Calculated properties

We ran r2SCAN meta-GGA on RbCo2Se3 in Cmcm (at 300 K) and found that its median speed of the phonons responsible for heat conduction along the easiest heat-flow direction is 1.1 km/s and its median phonon lifetime (heat-carrying modes, κ_max direction) is 2.0 ps.
We ran r2SCAN+rVV10 on a HfS2(0001) [P-3m1]/AlSb(110) [F-43m] junction and found that its work of interfacial separation is 0.20 J m⁻², its shortest interatomic distance across the interface is 3.48 Å and its interfacial dipole shift is 0.27 eV.
We ran r2SCAN meta-GGA on NaIrO3 in Cmcm and found that its ΔE_hull is 0.0 meV/atom, its E_coh per atom is 4.53 eV atom⁻¹, its mass per unit volume is 7.84 g/cm³ and its energy of formation including the spin-orbit interaction is -1.222 eV atom⁻¹.
We ran r2SCAN+U+rVV10 on manganese(IV) sulfate (Mn(SO4)2) in C2/m, No. 12 and found that its mass per unit volume is 3.23 g/cm³.
When the (021) surface of Cu3VTe2Se2 in Cmm2 (ending in V over Se, from the bulk band edges) is calculated with HSE06 hybrid DFT, the E_vac − E_CBM is 3.01 eV.
We ran SG4 on AgAu in P4/mmm, No. 123 (superlattice period 3 + 3) and found that its average DOS within approximately ±0.4 eV of the Fermi level is 0.283 states/eV per atom.
When ScAuGa in Pnma, No. 62 is calculated with r2SCAN meta-GGA, the N(EF) is 0.38 per eV per atom.
When Ta2Ru3Sn2 in R3m (at 300 K) is calculated with r2SCAN meta-GGA, the lattice contribution to the thermal conductivity parallel to a is 10 W/(m K), the b-direction phonon thermal conductivity kph is 10 W/(m K) and the lattice part of the thermal conductivity along c is 10 W/(m K).
We ran r2SCAN meta-GGA on Ti11Rh4Zn9 in Cmmm, No. 65 and found that its cell volume per atom is 15.4 Å³/atom.
When Os2OF8 in C2/m is calculated with HSE06 hybrid DFT, the calculated min. direct gap is 3.12 eV.
When ZnMnP2O7 in P21/c, No. 14 is calculated with r2SCAN+U, the nearest-neighbour P–O distance is 1.50 Å, the nearest-neighbour Zn–O distance is 1.95 Å and the nearest-neighbour Mn–O distance is 2.11 Å.
When Y2SbSe in R-3m, No. 166 is calculated with HSE06 hybrid DFT, the calculated band-gap energy is 0.00 eV.
We ran r2SCAN+rVV10 on a NbN(10-10) [P-6m2]/GdGaO3(100) [Pnma] junction and found that its shortest interatomic distance across the interface is 1.99 Å and its interfacial dipole shift is 0.72 eV.
When KTl2VCl6 in R-3, No. 148 is calculated with HSE06 hybrid DFT, the calculated min. direct gap is 2.86 eV and the calculated electronic band gap Eg with SOC included is 2.76 eV.
We ran EAM (force field) on Ni5Al3 in Cmmm (+1% biaxial strain in the (100) plane) (remark: without LO-TO splitting) and found that its highest phonon wavenumber at q = 0 (without LO–TO splitting) is 406 cm-1.
When a missing O atom in bismuth platinate pyrochlore (position 8a, x/a = 0.12, y/b = 0.12, z/c = 0.12) is calculated with HSE06 hybrid DFT (remark: further charges may be stable), the charge-state transition level (+1/+2) referenced to the VBM is 1.71 eV and the charge-state transition level (+1/+2) under the CBM is 0.38 eV.